Computed values

| compound | symmetry | functional | result |
|---|---|---|---|
| CaO<sub>6</sub>SrTi<sub>2</sub> | P4/mmm | PBE | unit cell volume 119.9 Å³; number of formula units Z 1; volume per atom 11.99 Å³ |
| F<sub>4</sub>H<sub>3</sub>ISi<sub>2</sub> | R3m | r²SCAN+D4 | unit cell volume (hexagonal axes) 597.3 Å³; number of atoms in the cell 30; volume per atom 19.91 Å³ |
| HfSe2 | P63mc | PBE+D3(BJ) | unit cell volume 147.7 Å³; number of atoms in the cell 6 |
| Sc2Hf3ZrZn6 | I4mm | HSE12s | unit cell volume (24 atoms) 443.7 Å³ |
| ordered Ba<sub>0.25</sub>Ca<sub>0.75</sub>FCl | I4mm | r²SCAN | volume of the conventional unit cell 454.9 Å³; number of atoms in the cell 24 |
| AlBiNi<sub>2</sub>O<sub>6</sub> | Pna2<sub>1</sub> | r²SCAN+U+rVV10 | unit cell volume 440.0 Å³; number of atoms in the cell 40 |
| ordered W<sub>0.5</sub>Mo<sub>0.5</sub>O<sub>3</sub> | P2<sub>1</sub> | MACE-MPA-0 (machine-learned potential) | unit cell volume (16 atoms) 234.1 Å³; volume per atom 14.63 Å³ |
| ordered HfIrCoGa<sub>0.5</sub>Al<sub>0.5</sub> | P-4m2 | PET-OMat-S (machine-learned potential) | volume of the unit cell (8 atoms) 120.0 Å³ |
| B1 lead(II) selenide | - | r²SCAN | volume of the conventional unit cell (8 atoms) 234.9 Å³; volume per atom 29.36 Å³ |
| CTaTi | P3m1 | PBEsol | unit cell volume 39.43 Å³; number of formula units Z 1 |
| ordered PbMg<sub>2</sub>I<sub>5.5</sub>Br<sub>0.5</sub> | Pm | PBEsol+D3(BJ) | volume of the conventional unit cell 585.2 Å³; number of atoms in the cell 18 |
| C<sub>22</sub>H<sub>20</sub>N<sub>6</sub>NiS<sub>4</sub> | P-1 | r²SCAN+rVV10 | unit cell volume 593.1 Å³; number of formula units Z 1 |
| GeO<sub>4</sub>Ti | Cmmm | r²SCAN | cell volume V (12 atoms) 119.2 Å³ |
| NiP<sub>4</sub>Si<sub>3</sub> | I-42m | PET-MAD-S 1.6+D3(BJ) (machine-learned potential) | unit-cell volume (Z = 2) 271.7 Å³ |
| Cu<sub>2</sub>O<sub>3</sub>Sr | Cmmm | r²SCAN | cell volume (12 atoms) 158.8 Å³ |
| In<sub>3</sub>MgSr<sub>2</sub> | Cm | PBEsol | unit cell volume (Z = 2) 348.9 Å³ |
| Ge<sub>2</sub>LaPdSn | I4mm | HSE06 | unit cell volume 220.2 Å³; number of atoms in the cell 10 |
| Ga<sub>4</sub>N<sub>3</sub>P | P-43m | PET-MAD-S 1.6+D3(BJ) (machine-learned potential) | cell volume (Z = 1) 105.9 Å³ |
| zinc-blende aluminium phosphide | F-43m | PET-OMat-S (machine-learned potential) | volume of the conventional unit cell (8 atoms) 167.1 Å³ |
| FeCo2Pd | P4mm | PET-OMat-S (machine-learned potential) | volume of the conventional unit cell (4 atoms) 49.31 Å³ |
| BaK<sub>2</sub>Mo<sub>2</sub>O<sub>8</sub> | R-3m | HSE06 | unit-cell volume (hexagonal axes, 39 atoms) 685.4 Å³; volume per atom 17.57 Å³ |
| MnOs | Pmma | r²SCAN | volume of the unit cell 53.76 Å³; number of formula units Z 2; volume per atom 13.44 Å³ |
| BiRh<sub>6</sub>Sn<sub>5</sub> | P3 | r²SCAN | cell volume 421.9 Å³; number of formula units Z 2 |
| CoIn2Ni2 | I4mm | PET-OMat-S (machine-learned potential) | unit cell volume 146.6 Å³; number of atoms in the cell 10 |